DFT results

Compound; Space group; Method; B_0 [GPa]
tetragonal NbIr2Co; P4/mmm, #123; SevenNet-0 (machine-learned potential); 273
rhombohedral BiSb3S2Te4; R3m, #160; PET-OMat-S+D3(BJ) (machine-learned potential); 33